With DFT (PBEsol), we obtain for GeSiC2 in P-4m2 (-1.2% biaxial strain in the (001) plane) a lowest zone-centre optic mode frequency (negative when imaginary) of 281.1 1/cm, an average lattice thermal conductivity at room temperature of 232.8 W m⁻¹ K⁻¹, a lattice thermal conductivity κ⊥ (normal to c) at room temperature of 253.0 W m⁻¹ K⁻¹, a lattice contribution to the c-axis thermal conductivity at room temperature of 192.3 W m⁻¹ K⁻¹ and an average lattice thermal conductivity of the isotopically pure crystal at room temperature of 365.6 W m⁻¹ K⁻¹.

With DFT (r2SCAN), we obtain for Ir5Zn2SiB2 in P4/mbm, #127 a lightness in the CIE L*a*b* color space of 74, a CIELAB a* of -1, a CIELAB b* of 4 and a chroma C* of 4.